Computed values

Calculations on rhombohedral K2TaNbO6 [R3m] with SevenNet-l3i5 (machine-learned potential) yield a conventional cell volume (hexagonal axes) of 401.8 Å³ and a number of formula units Z of 3. With r2SCAN+rVV10, we obtain for W2TiSe4Te2 [P3m1] a volume of the unit cell of 208.8 Å³ and a number of formula units Z of 1. With MACE-MPA-0 (machine-learned potential), we obtain for PdNiSn4 [P4/mmm] a unit cell volume of 134.8 Å³ and a number of atoms in the cell of 6. Calculations on monoclinic Rh7In3 [C2/m] with PET-OMat-S (machine-learned potential) yield a unit cell volume (Z = 2) of 317.1 Å³.